Simulation summary

## CaY₂Au (space group Cmcm)
r2SCAN results
Bader volume averaged over Ca sites: 17.3 Å^3
Bader volume averaged over Y sites: 30.0 Å^3
Bader volume averaged over Au sites: 42.8 Å^3

## Li₃CeTe₃ (space group R3̄)
r²SCAN+rVV10 results
Bader volume averaged over Li sites: 4.1 Å^3
Bader volume averaged over Ce sites: 22.7 Å^3
Bader volume averaged over Te sites: 55.5 Å^3